PET-OMat-S (machine-learned potential) run on Hg2SnGeP4 (I-4) finished: heat of formation = 0.04 eV atom⁻¹
r2SCAN+U run on CsTlFeCrVO₅(PO₄) (C2/m) finished: heat of formation = -2.19 eV atom⁻¹
r²SCAN run on KNaLi2(SO4)2 (P212121) finished: heat of formation = -2.04 eV atom⁻¹
r2SCAN+rVV10 run on Rb₂LiBS₃ (C2) finished: heat of formation = -1.24 eV atom⁻¹